First-principles data

Compound, Space group, Method, Remark, Result, measured
triclinic BiHgCl₃, "P-1, No. 2", r²SCAN+rVV10, -, E above hull 46 meV/atom; crystal binding energy relative to isolated atoms 2.38 eV atom⁻¹; volumetric mass density 6.40 g/cc; E_form (SOC) -0.866 eV atom⁻¹, -
Er2Ru2O7, Fd-3m, DFT-r2SCAN, 4f levels left out, E above hull 0.0 meV/atom; volumetric mass density 8.41 g/cc; total moment (4f moments not included) 0.00 μB per formula unit, -
C16H24N2NiO14S2, P-1, r²SCAN+rVV10, -, E above hull 260 meV/atom; crystal binding energy relative to isolated atoms 4.57 eV atom⁻¹; volumetric mass density 1.79 g/cc, -
orthorhombic Pu₂O(PO₄)₂, "Cmce, No. 64", DFT-r2SCAN, -, E above hull 0.0 meV/atom; crystal binding energy relative to isolated atoms 5.94 eV atom⁻¹; volumetric mass density 5.76 g/cc; E_form (SOC) -2.976 eV atom⁻¹, -
monoclinic Ce₂Te₄O₁₁, "C2/c, No. 15", r²SCAN+U, -, E above hull 0.0 meV/atom; volumetric mass density 5.98 g/cc, -
Tl2CdCl2F2, I4/mmm, DFT-r2SCAN, -, E above hull 0.0 meV/atom; crystal binding energy relative to isolated atoms 3.11 eV atom⁻¹; volumetric mass density 6.47 g/cc; E_form (SOC) -1.690 eV atom⁻¹, -
monoclinic Tm₂NCl₃, "C2/m, No. 12", r²SCAN+rVV10, 4f levels left out, E above hull 0.0 meV/atom; volumetric mass density 5.99 g/cc, -
monoclinic Ba₂Zn₂AsPO, "Cm, No. 8", DFT-r2SCAN, -, E above hull 37 meV/atom; crystal binding energy relative to isolated atoms 3.70 eV atom⁻¹; volumetric mass density 5.65 g/cc, -
monoclinic HPO₃, "P2₁/c, No. 14", r²SCAN+rVV10, -, E above hull 71 meV/atom; crystal binding energy relative to isolated atoms 4.73 eV atom⁻¹; volumetric mass density 2.42 g/cc, HPO3 (phase not stated): density 2.17 g/cm³
orthorhombic Ba₂BiScO₅, "Cmc2₁, No. 36", DFT-r2SCAN, -, E above hull 99 meV/atom; crystal binding energy relative to isolated atoms 5.40 eV atom⁻¹; volumetric mass density 6.61 g/cc; E_form (SOC) -2.619 eV atom⁻¹, -
monoclinic CaCF, "C2/m, No. 12", DFT-r2SCAN, -, E above hull 72 meV/atom; crystal binding energy relative to isolated atoms 5.69 eV atom⁻¹; volumetric mass density 2.71 g/cc, -
monoclinic NaSnVO₅, "C2/c, No. 15", DFT-r2SCAN, -, E above hull 21 meV/atom; crystal binding energy relative to isolated atoms 5.15 eV atom⁻¹; volumetric mass density 4.29 g/cc; E_form (SOC) -2.241 eV atom⁻¹, -
monoclinic CsH₂PO₄, "P2₁/c, No. 14", DFT-r2SCAN, -, E above hull 0.0 meV/atom; crystal binding energy relative to isolated atoms 4.48 eV atom⁻¹; volumetric mass density 3.25 g/cc, CsH2PO4 (P21/m): density 3.304 g/cm³ (298 K)
ScPSe2S2, P-1, r²SCAN+rVV10, -, E above hull 14 meV/atom; crystal binding energy relative to isolated atoms 4.19 eV atom⁻¹; volumetric mass density 3.47 g/cc, -
monoclinic RbSrNbSe₄, "P2₁/m, No. 11", r²SCAN+rVV10, -, E above hull 15 meV/atom; crystal binding energy relative to isolated atoms 4.38 eV atom⁻¹; volumetric mass density 4.27 g/cc, -
monoclinic CsGd₂CuTe₄, "C2/m, No. 12", r²SCAN+rVV10, -, E above hull 0.0 meV/atom; crystal binding energy relative to isolated atoms 4.30 eV atom⁻¹; volumetric mass density 6.19 g/cc; E_form (SOC) -1.354 eV atom⁻¹, -
monoclinic CuSe₂Cl, "P2₁/c, No. 14", r²SCAN+rVV10, -, E above hull 0.0 meV/atom; crystal binding energy relative to isolated atoms 3.09 eV atom⁻¹; volumetric mass density 4.58 g/cc, -
Sr(HF2)2, Fddd, DFT-r2SCAN, -, E above hull 0.0 meV/atom; crystal binding energy relative to isolated atoms 4.23 eV atom⁻¹; volumetric mass density 3.19 g/cc, -
monoclinic C₇H₁₀O₄S₂, "Cc, No. 9", r²SCAN+rVV10, -, E above hull 241 meV/atom; crystal binding energy relative to isolated atoms 4.47 eV atom⁻¹; volumetric mass density 1.60 g/cc, -
orthorhombic K₂LiTiP₂, "Ibam, No. 72", DFT-r2SCAN, -, E above hull 0.0 meV/atom; crystal binding energy relative to isolated atoms 3.30 eV atom⁻¹; volumetric mass density 2.26 g/cc, -
β-Y₂NCl₃, -, DFT-r2SCAN, -, E above hull 0.0 meV/atom; crystal binding energy relative to isolated atoms 5.28 eV atom⁻¹; volumetric mass density 3.59 g/cc, -
rhombohedral perovskite BiAlO₃, -, DFT-r2SCAN, -, E above hull 53 meV/atom; crystal binding energy relative to isolated atoms 5.14 eV atom⁻¹; volumetric mass density 8.47 g/cc; E_form (SOC) -2.168 eV atom⁻¹, "density 8.201 g/cm³ (perovskite, from unit-cell volume)"
triclinic Mg₃Mn₃O₄(BO₃)₂, "P1, No. 1", r²SCAN+U, -, E above hull 10 meV/atom; volumetric mass density 3.97 g/cc, Mg3Mn3O4(BO3)2 (orthopinakiolite): density 4.03 g/cm³ (natural mineral)
monoclinic KHBr₃, "P2₁/c, No. 14", r²SCAN+rVV10, -, E above hull 64 meV/atom; crystal binding energy relative to isolated atoms 2.40 eV atom⁻¹; volumetric mass density 3.19 g/cc, -